1. Ba₂GaGeN (P2₁/m, no. 11), lanthanum replacing barium (LaBa), atomic position 2e: 0.2, 0.25, 0.96: r2SCAN+rVV10 with HSE06 band edges (remark: further charges may be stable) transition level ε(+1/0) measured from the VBM 0.37 eV, transition level ε(+1/0) measured down from the CBM 0.01 eV
2. fluorite CaF₂, vacancy–hydrogen defect pair (V_F–Hᵢ): r²SCAN (remark: the atom fills the vacancy; at or just beyond a band edge in HSE06) transition level ε(0/−2) measured from the VBM 8.34 eV
3. β-Si3N4 (P63/m), interstitial O: HSE06 (remark: the host may rearrange around O_i(-2)) transition level ε(0/−2) measured from the VBM 2.48 eV, transition level ε(0/−2) measured down from the CBM 3.30 eV
4. CdZn7Se8 (F-43m), N on Se's site, site 16e at 0.87 0.87 0.87: HSE06 transition level ε(0/−1) measured from the VBM 0.12 eV, transition level ε(0/−1) measured down from the CBM 2.09 eV
5. hexagonal La₂O₃ (P3̄m1, no. 164), germanium–germanium defect pair (GeLa–GeLa): PBE0 transition level ε(+2/0) measured from the VBM 3.35 eV, transition level ε(0/−2) measured from the VBM 3.95 eV
6. AsBaLi (P6̄m2, no. 187), carbon replacing arsenic (CAs): r2SCAN+rVV10 with HSE06 band edges transition level ε(0/−1) measured from the VBM 0.89 eV, transition level ε(0/−1) measured down from the CBM 0.34 eV
7. Ca₂LaNbO₆ (R3, no. 146), fluorine replacing oxygen (FO), site multiplicity 9, Wyckoff letter b, coordinates 0.07, 0.67, 0.28: r2SCAN with HSE06 band edges (remark: further charges may be stable) transition level ε(+1/0) measured from the VBM 4.27 eV
8. ordered Ga₀.₅Al₁.₅O₃ (R3̄, no. 148), aluminum self-interstitial (Alᵢ): HSE06 transition level ε(+3/+1) measured from the VBM 5.31 eV, transition level ε(+3/+1) measured down from the CBM 1.57 eV